Calculated properties

* C (Fd-3m), +3% biaxial strain in the (110) plane: DFT-PBEsol frequency of the lowest Γ-point optical mode (negative values denote imaginary frequencies) 1194 1/cm, direction-averaged optical dielectric constant 5.991, isotropically averaged refractive index n(λ → ∞) 2.448; vs experiment: unstrained C (diamond, Fd-3m): electronic permittivity = 5.85 (square of refractive index), refractive index = 2.4 (293 K)